First-principles data

Compound, Symmetry, Theory, Magnetic moment [μB/formula unit]
CoO(OH), R3m, r2SCAN+U+rVV10, 0.00